r²SCAN gives La2InN3 (Pnma) a net moment m per formula unit of 0.00 μ_B.

r²SCAN predicts that Tl$_{6}$ZrSi$_{2}$F$_{18}$ (No. 162) has a net moment m per formula unit of 0.00 μ_B.